Simulation summary

GGA-PBE run on Li6NH3 [C2/c] finished: ΔE_f = -0.34 eV/atom